Calculated properties

At the DFT-HSE06 level, strontium silver indium fluoride (SrAg2InF8) (P-1) shows a calculated E_g of 0.41 eV.